Crystal; Space group; Method; Result
SbVP2Cl2; P-6m2; PBE+D3(BJ); cell volume (6 atoms) 130.4 Å³
RhO(OH); Pmn2_1; r2SCAN+U; "cell volume 65.84 Å³; number of atoms in the cell 8; volume per atom 8.230 Å³"